DFT results

* BaNbReO<sub>7</sub> [R-3]: DFT-r2SCAN net magnetic moment 0.00 μB/formula unit
* Ni5O4(SO4)2 [C2/m]: r²SCAN+U (remark: the magnetic order is undecided) total spin moment 0.00 μB per formula unit
* pyrochlore yttrium dititanate: DFT-r2SCAN magnetic moment 0.00 μB per formula unit
* RbBa<sub>2</sub>Sr<sub>2</sub>Ca<sub>2</sub>H<sub>5</sub>S<sub>4</sub> [I4/mmm]: DFT-r2SCAN total spin moment 0.00 μB per formula unit
* LuMn<sub>2</sub>Sb<sub>2</sub> [P-3m1]: DFT-PBE net moment per formula unit 0.00 μB
* Zr<sub>16</sub>TlPbC<sub>8</sub>Te<sub>6</sub> [Amm2]: DFT-r2SCAN net magnetic moment 0.00 μB/formula unit
* BaMn2Sb2 [I4/mmm]: DFT-r2SCAN (remark: not the ground state; doubtful: it relaxed to a cell whose proportions differ from the given one's by over 8%) total spin moment per formula unit 9.34 μB
* NaV<sub>2</sub>S<sub>2</sub>O [P4/mmm]: DFT-PBEsol magnetic moment 0.00 μB per formula unit